{"formula": "ordered Ta₁.₅Nb₀.₅Re", "sg": "P4/mmm", "xc": "vdW-DF-cx", "unit cell volume (6 atoms) [Å³]": 99.19, "volume per atom [Å³]": 16.53}
{"formula": "AgCrS₂ (silver chromium sulfide)", "sg": "R3m", "xc": "r²SCAN+rVV10", "unit cell volume (hexagonal axes, 12 atoms) [Å³]": 216.6}
{"formula": "RbClF2", "sg": "R-3m", "xc": "SevenNet-l3i5 (machine-learned potential)", "remark": "doubtful: it relaxed to a cell whose proportions differ from the given one's by over 8%", "cell volume V (hexagonal axes) [Å³]": 289.4, "number of atoms in the cell": 12}
{"formula": "ZnTi₃N₂ (zinc titanium nitride)", "sg": "P6₃/mmc", "xc": "r²SCAN", "unit cell volume [Å³]": 142.3, "number of atoms in the cell": 12, "volume per atom [Å³]": 11.86}
{"formula": "Cs₂MnV₄O₁₃ (cesium manganese vanadium oxide)", "sg": "I4mm", "xc": "PBE+U", "volume of the conventional unit cell [Å³]": 783.6, "number of formula units Z": 2}
{"formula": "Cs₂AuH₅ (cesium gold hydride)", "sg": "I4mm", "xc": "r²SCAN", "conventional cell volume (16 atoms) [Å³]": 370.2}
{"formula": "K₈TaMo₇O₂₄ (potassium tantalum molybdenum oxide)", "sg": "Pm3̄m", "xc": "r²SCAN", "unit cell volume [Å³]": 484.4, "number of atoms in the cell": 40}
{"formula": "Ba₂CdWO₆ (barium cadmium tungsten oxide)", "sg": "I4/m", "xc": "LDA", "unit-cell volume [Å³]": 280.7, "number of atoms in the cell": 20}
{"formula": "Hg₂ZnTe₃ (mercury zinc telluride)", "sg": "P3̄m1", "xc": "GGA-PBEsol", "unit cell volume (Z = 1) [Å³]": 153.4}
{"formula": "ordered Hf₀.₅Zr₀.₅Cl₄", "sg": "P2", "xc": "PET-OMat-S+D3(BJ) (machine-learned potential)", "unit cell volume (10 atoms) [Å³]": 275.4}
{"formula": "Ba₃Cs₂O₁₄P₄", "sg": "P2₁2₁2₁", "xc": "rev-vdW-DF2", "unit cell volume (92 atoms) [Å³]": 1622}
{"formula": "TiTaO₄ (titanium tantalum oxide)", "sg": "P4̄m2", "xc": "r²SCAN", "cell volume V (6 atoms) [Å³]": 61.53}
{"formula": "PuGe₃ (plutonium germanide)", "sg": "Pm3̄m", "xc": "r²SCAN", "remark": "not the ground state", "cell volume [Å³]": 77.48, "number of formula units Z": 1}
{"formula": "SrPtSn3", "sg": "I4mm", "xc": "r²SCAN", "unit cell volume [Å³]": 262.9, "number of atoms in the cell": 10, "volume per atom [Å³]": 26.29}
{"formula": "Bi5As4S", "sg": "Immm", "xc": "GGA-PBEsol", "volume of the conventional unit cell (Z = 2) [Å³]": 520.6, "volume per atom [Å³]": 26.03}
{"formula": "Sr-Ir-Sn compound SrIrSn", "sg": "P4/nmm", "xc": "LDA", "cell volume [Å³]": 144.7, "number of formula units Z": 2}